Li₂TaNbO₆ in R3; SevenNet-0 (machine-learned potential); unit-cell volume (hexagonal axes): 329.7 Å³; number of formula units Z: 3
MgPb in R-3m; PET-OMat-S (machine-learned potential); cell volume V (hexagonal axes): 161.7 Å³; number of formula units Z: 3
Ga₂Al₅P₄Bi₃ in R3m; PET-OMat-S (machine-learned potential); cell volume V (hexagonal axes): 1080 Å³; number of atoms in the cell: 42
SrCaTa2O6 in Imm2; DFT (PBEsol); unit cell volume: 252.4 Å³; number of formula units Z: 2; volume per atom: 12.62 Å³
Cs₂Nd₂Se₃S in R-3m; r2SCAN+rVV10; unit cell volume (hexagonal axes): 1602 Å³; number of atoms in the cell: 48; volume per atom: 33.38 Å³
Ta₃Bi₅ in P-3m1; r2SCAN+rVV10; cell volume V (80 atoms): 2302 Å³
In₂Al₃P₂As₃ in R3m; DFT (LDA); unit cell volume (hexagonal axes): 705.2 Å³; number of formula units Z: 3; volume per atom: 23.51 Å³
LuAg₂O₄ in I4₁/a; MACE-MPA-0 (machine-learned potential); cell volume: 344.9 Å³; number of atoms in the cell: 28
RbNi2Se2 in I4/mmm; DFT (r2SCAN); volume of the unit cell: 212.8 Å³; number of formula units Z: 2; volume per atom: 21.28 Å³
Th8S7 in Fm-3m; DFT (PBE); cell volume V: 1475 Å³; number of atoms in the cell: 60
Li₂Pt₂Sn in P-1; r2SCAN+rVV10; cell volume V (Z = 2): 151.4 Å³
Tm3O4F in C2/m; DFT (r2SCAN); unit-cell volume: 1221 Å³; number of atoms in the cell: 96; volume per atom: 12.72 Å³